{"compound": "TlSnPS4", "space_group": "Pna21", "method": "r2SCAN+SOC", "r2SCAN-calculated gap including spin-orbit effects [eV]": 1.66}